Simulation summary

C18H14BrN (space group P1) | r²SCAN+rVV10 | energy separation between the two highest valence bands 0.02 eV
BiSbOS₂ (space group P4/nmm), P replacing S (1-fold site), 5% P doping | HSE06+D3(BJ) (remark: doubtful) | theoretical largest E_g near the Fermi energy 0.506 eV
ordered LuIn₁.₅Ga₁.₅N₄ (space group P3m1), at the lattice parameters of Sc₂In₃Ga₃N₈ | PBEsol | theoretical E_g 0.71 eV
Ga2Al4As5Sb (space group R3), B substituting for Ga (next to 4 As), 1 in 8 | LDA (remark: doubtful: it includes the strain energy of another functional's geometry) | ΔE_sub 1.79 eV
Zr(TeO3)2 (space group P21/c), (001) surface | r2SCAN | E_ads(H₂O) -0.55 eV
Sr₂ZnO₃ (space group Immm) | SevenNet-l3i5 (machine-learned potential) | minimum optical phonon frequency ω_min at the Γ point (imaginary modes negative) 97.63 cm⁻¹
PtAgTlH6 (space group P312) | r2SCAN | NN Pt–H separation 1.65 angstrom | NN Ag–H separation 2.08 angstrom | NN Tl–H separation 2.54 angstrom
Sr2PtZn3Ga4 (space group P-4m2), neutral Zn vacancy (4-fold site), 30-atom cell | PBEsol | mean density of states in a window of roughly ±0.4 eV centred on E_F 0.460 states/eV per atom
PbTmInBr₆ (space group P3̄1c) | r²SCAN+rVV10 (remark: 4f levels left out) | ΔE_hull 35 meV atom⁻¹ | ρ 4.96 g/cm3 | ΔE_f with SOC -1.399 eV atom⁻¹
Fe₂CoGa (space group F4̄3m) | r2SCAN | compression modulus 172 GPa
YScTeSe (space group R3m) | r2SCAN | yttrium electric field gradient (V_zz) -0.39 ×10²¹ V/m² | EFG asymmetry parameter η at the Y site 0.00 | scandium electric field gradient (V_zz) -0.19 ×10²¹ V/m² | EFG asymmetry parameter η at the Sc site 0.00 | magnitude of the Sc quadrupole coupling constant 1.01 MHz | highest zero-field quadrupole resonance frequency of the Sc nuclei 0.216 MHz
Sn2SeS3 (space group Pm) | r²SCAN+rVV10 and r²SCAN (remark: signs depend on the cell's orientation) | piezoelectric charge coefficient d11 1.5 pC/N | piezoelectric charge coefficient d12 -0.1 pC/N | piezoelectric charge coefficient d13 -0.1 pC/N | piezoelectric charge coefficient d15 0.3 pC/N | piezoelectric charge coefficient d24 1.5 pC/N | piezoelectric charge coefficient d26 3.6 pC/N
MgPdAl₃ (space group Pnma) | r2SCAN | magnesium electric field gradient (V_zz) 1.22 ×10²¹ V/m² | EFG asymmetry parameter η at the Mg site 0.12 | magnitude of the Mg quadrupole coupling constant 5.85 MHz | highest zero-field quadrupole resonance frequency of the Mg nuclei 1.75 MHz | palladium electric field gradient (V_zz) -3.81 ×10²¹ V/m² | EFG asymmetry parameter η at the Pd site 0.90
Y3Rh2Ag (space group P4/mmm), +1.5% biaxial strain in the (001) plane, other dimensions held | HSE06 | minimum optical phonon frequency ω_min at the Γ point (imaginary modes negative) 52.73 cm⁻¹
Cs3K3MnCl8 (space group R-3m) | r²SCAN+U+rVV10 | average Bader charge of Cs 0.86 e | average Bader charge of K 0.86 e | average Bader charge of Mn 1.47 e | average Bader charge of Cl -0.83 e
BaSi₆N₈ (space group Imm2), O replacing N, 4c site (0.22, 0, 0.54), most favorable growth conditions for this defect | r²SCAN with HSE06 band edges | defect formation energy at the valence band maximum (q = +1) -2.33 eV
Mg3AgBi (space group P21/m) | HSE06 | theoretical E_g 0.00 eV
Au₂HfTe₃ (space group P2₁/m) | r²SCAN+rVV10 | volume per atom 27.3 Å³ per atom
Sr2SnGe (space group P21/m), (10-1) surface, ending in 2 Sr over SnGe | r2SCAN | WF 1.90 eV
Ca₂MgZn₄Ga₃ (space group P4̄m2) | r2SCAN | spectral reflectance R(λ) at 450 nm 55 % | spectral reflectance R(λ) at 550 nm 54 % | spectral reflectance R(λ) at 633 nm 48 % | spectral reflectance R(λ) at 650 nm 49 %
TlTaSe₃ (space group Pnma) | r²SCAN+rVV10 | volume per atom 25.7 Å³ per atom
hexagonal Sb₂Te (space group P3̄m1), dilute Ag dopant | r²SCAN+rVV10 (remark: it replaces Sb) | dissolution enthalpy under solute-saturated conditions -0.16 eV | solute misfit volume -14.2 Å³ per solute atom
In₂SiF₆ (space group P6₃mc) | r2SCAN | ΔE_hull 22 meV atom⁻¹ | atomization energy per atom 4.37 eV atom⁻¹ | ρ 4.30 g/cm3
chalcopyrite BeGeP₂ | derived from AMSET without the carriers' screening of phonons (r²SCAN's bands fitted to HSE06's, with spin-orbit coupling), and from the phonons' Boltzmann equation (r²SCAN+rVV10) | maximum p-type thermoelectric figure of merit at 600 K (κ_L scaled from 300 K) 0.106
As₂P (space group C2/m) | r²SCAN+rVV10 | ΔE_hull 68 meV atom⁻¹ | atomization energy per atom 3.16 eV atom⁻¹ | ρ 3.90 g/cm3
trigonal Ni₂In₃(101̄0)/trigonal BaSb₂O₆(101̄2) stack | r²SCAN+rVV10 with HSE06 band edges (remark: this method failed a lab check: a barrier's change between two metals on one substrate) | electron barrier height 0.733 eV | hole barrier height 4.13 eV
LiSc₃Sb₄ (space group Pm3̄m) | r2SCAN | ΔH_f -0.84 eV atom⁻¹
Y₂GeO₅ (space group P2₁/c), temperature: 600 K | r2SCAN | phonon thermal conductivity in the a direction inside one 100 nm grain 1.6 W/mK | intragrain lattice thermal conductivity along b for a grain size of 100 nm 2.5 W/mK | κ_L along c in a single 100 nm grain 2.2 W/mK
BaLaGaS₄ (space group P2₁/m) | r²SCAN+rVV10 | conduction-band effective mass 0.69 m_0
Na₂MnSnSe₄ (space group P4̄), neutral Cu interstitial, 32-atom supercell, referenced to the pure elements | r2SCAN | E_form 1.18 eV
YAl₃O₆ (space group C2/c) | r2SCAN | ρ 4.14 g/cm3 | signed distance to the hull of all other phases (positive above) 42 meV atom⁻¹ | atomization energy per atom 6.64 eV atom⁻¹
ordered Cs₀.₅K₁.₅AuBi (space group Pm) | MACE-MPA-0 (machine-learned potential) (remark: doubtful: it relaxed to a cell whose proportions differ from the given one's by over 8%) | G_VRH 6.10 GPa | Hill Young's modulus E_H 16.21 GPa | ν_VRH 0.329 | longitudinal acoustic velocity (polycrystalline average) 2.060 km s⁻¹ | transverse sound velocity v_t of the polycrystalline aggregate 1.040 km s⁻¹ | elastic Debye temperature θ_D 102.3 K